Calculated properties

When the aluminum-lithium pair (Al$_{\mathrm{Ga}}$–Li$_{\mathrm{Ga}}$) in monoclinic gallia is calculated with DFT-HSE06 (remark: shallow levels aren't counted), the highest stable charge is 1 e and the lowest stable charge is -2 e.